* TlInS2 (thallium indium sulfide) (space group R-3m), temperature: 600, bands: hse06, carriers: electrons, doping: 19: AMSET without the carriers' screening of phonons (r2SCAN's bands fitted to HSE06's, with spin-orbit coupling) μe (AMSET, 600 K) 24 cm2/V·s, electron mobility μe at 600 K along the second-highest-mobility axis (AMSET) 19 cm2/V·s, polar optical phonon (POP) fraction of intrinsic electron scattering at 600 K 95 %, Fröhlich scattering rate for electrons in the pristine material at 600 K 221.5 per ps, AMSET-calculated mobility at 600 K for an electron concentration of 10¹⁹ cm⁻³ 23 cm2/V·s, electrical conductivity σ calculated with AMSET for 10¹⁹ cm⁻³ electron doping at 600 K 37 S/cm